Computed values

Compound & Space group & Case & Theory & Remark & Result \\
\hline
orthorhombic Sn$_2$GeO$_6$ & Pbcn, orthorhombic & - & r²SCAN+rVV10 & - & crystal density 6.90 g cm⁻³; formation energy ΔE$_{cp}$ relative to the most competing phases 45 meV/atom; cohesive energy 4.97 eV per atom \\
rhombohedral NbSn$_2$S$_6$ & R-3, rhombohedral & - & rVV10 & - & N(E) within ~0.2 eV of E$_F$ 0.308 states/eV per atom; Voigt–Reuss–Hill shear modulus 19.91 GPa; Hill Young's modulus E$_H$ 50.64 GPa; c$_{11}$ 111.6 GPa; c$_{12}$ 34.56 GPa; c$_{13}$ 17.69 GPa \\
triclinic K$_8$Cr$_4$UO$_{18}$(NO$_3$)$_2$ & P-1, triclinic & - & r2SCAN meta-GGA & - & bulk modulus B$_0$ 26 GPa \\
MnPt2Pd6 & C2/m & - & r2SCAN meta-GGA & not the ground state & total magnetic moment per atom 0.69 Bohr magnetons per atom \\
monoclinic PdSO$_4$ & C2/c, monoclinic & (0 0 1) surface plane, terminated by a half-occupied layer of Pd over O & r2SCAN meta-GGA & - & unoccupied surface-state depth (E$_c$ − E$_{ss}$) 0.66 eV; direction-averaged surface stress (tensile positive) 0.7 N/m \\
monoclinic BaCa(BO$_3$)F & Cm, monoclinic & holes in the valence band & r²SCAN + SOC & - & Seebeck coefficient at 600 K and a carrier concentration of 1e+18 cm⁻³ 719 μV/K; Seebeck coefficient at 600 K and a carrier concentration of 1e+19 cm⁻³ 520 μV/K; Seebeck coefficient at 600 K and a carrier concentration of 1e+20 cm⁻³ 321 μV/K; Seebeck coefficient at 600 K and a carrier concentration of 1e+21 cm⁻³ 117 μV/K \\
amorphous Si67La33 oxide & - & - & r²SCAN+rVV10 & a learned potential made the glass; this method failed its lab check; its conductivities tend to be low & 100 K thermal conductivity by the Allen-Feldman (AF) method 0.351 W m-1 K-1; 150 K thermal conductivity by the Allen-Feldman (AF) method 0.463 W m-1 K-1; 200 K thermal conductivity by the Allen-Feldman (AF) method 0.540 W m-1 K-1; 250 K thermal conductivity by the Allen-Feldman (AF) method 0.597 W m-1 K-1; 400 K thermal conductivity by the Allen-Feldman (AF) method 0.699 W m-1 K-1; 500 K thermal conductivity by the Allen-Feldman (AF) method 0.737 W m-1 K-1 \\
orthorhombic Pd$_6$Ag$_5$Te & Immm, orthorhombic & - & r2SCAN meta-GGA & - & Pd-4d N(E$_F$) per eV per Pd atom 0.26; Ag-4d N(E$_F$) per eV per Ag atom 0.050; Te-5s N(E$_F$) per eV per Te atom 0.065; Te-5p N(E$_F$) per eV per Te atom 0.59 \\